Calculated properties

We ran MEAM (force field) on Ni2Fe3 (Immm) (remark: without LO-TO splitting) and found that its ω_max(Γ) is 269 cm⁻¹. When LuBiO4 (P2/c) is calculated with r2SCAN, the elastic constant C44 is 34.7 GPa, the elastic constant C55 is 7.1 GPa, the elastic constant C66 is 22.8 GPa, the elastic constant C15 is 18.6 GPa, the elastic constant C25 is 15.4 GPa and the elastic constant C35 is -5.8 GPa. We ran PBEsol on Ba2SrNa (P4mm) and found that its lowest zone-center optical phonon frequency (negative if imaginary) is 47.39 cm⁻¹. We ran r2SCAN on NaCu2(SeO4)2(OH)2 (C2/m) and found that its elastic constant C44 is 28.2 GPa, its elastic constant C55 is 29.1 GPa, its elastic constant C66 is 27.0 GPa, its elastic constant C15 is 6.6 GPa, its elastic constant C25 is 8.4 GPa and its elastic constant C35 is -1.3 GPa. When indium(III) telluride (In2Te3) (Imm2) (r2SCAN+rVV10 optimized structure) is calculated with G₀W₀@PBE, the calculated minimum direct energy gap is 0.94 eV. In experiments on In2Te3 (F-43m), the smallest direct gap is 1.14 eV (298 K). We ran HSE06+SOC on electrons as charge carriers in ordered AgGaTe1.5S0.5 (C2) and found that its absolute Seebeck coefficient S(T = 300 K) at doping level N = 1e+18 cm⁻³ is -232 uV/K, its absolute Seebeck coefficient S(T = 300 K) at doping level N = 1e+19 cm⁻³ is -82 uV/K and its absolute Seebeck coefficient S(T = 300 K) at doping level N = 1e+20 cm⁻³ is -24 uV/K. We ran r2SCAN on Y2PdPb (P2_1/m) and found that its Pd–neighbour distance averaged over the 9 closest atoms is 3.077 Å. We ran r²SCAN with HSE06 band edges on a S_Te center in YCuTeS (P2_1/c) (growth conditions giving the lowest defect formation energy) and found that its defect formation enthalpy with the Fermi energy at midgap is 0.44 eV. When Pd2Pt5In (Pbam) is calculated with r2SCAN, the ħω_p is 3.69 eV, the Fermi-surface rms average of v_F is 2.60 ×10⁵ m/s, the interconnect figure of merit ρλ is 11.5 ×10⁻¹⁶ Ω m², the ω_p,min is 3.34 eV, the largest intraband plasma frequency is 4.15 eV and the resistivity–mean free path product along the best axis is 9.98 ×10⁻¹⁶ Ω m². When Na2ZnB2O5 (C2/c) is calculated with r2SCAN, the 3d orbital population per Zn atom (occupied states) is 9.9, the occupied Zn 3d band center relative to the valence band maximum is -4.00 eV, the 2p orbital population per B atom (occupied states) is 1.1, the occupied B 2p band center relative to the valence band maximum is -4.50 eV, the 2p orbital population per O atom (occupied states) is 5.1 and the occupied O 2p band center relative to the valence band maximum is -2.80 eV. When CrNi (P4/mmm) is calculated with PBEsol (remark: without LO-TO splitting), the ω_max(Γ) is 299 cm⁻¹. When YNi4Sn (Cmmm) is calculated with rSCAN, the calculated E_g is 0.0 eV.